DFT results

a calculation of effective masses (r2SCAN on HSE06's structure, without spin-orbit coupling) predicts that Cu2AlBS4 (I-4) has a splitting between the spin-up and spin-down conduction band minima of 0.00 eV, a vertical energy gap from the conduction band edge to the next band up of 0.65 eV, a smallest separation ΔE_min to the next band for near-edge hole states of 0.13 eV, a mh* along the lightest direction of 1.56 m0, a mh* along the heaviest direction of 1.83 m0 and an absolute VBM offset between spin channels of 0.00 eV.